Calculated properties

Q: What does r²SCAN give for NaNi3GaO5 (P2_1/m, monoclinic)?
A: The magnetic moment per formula unit is 0.00 μB.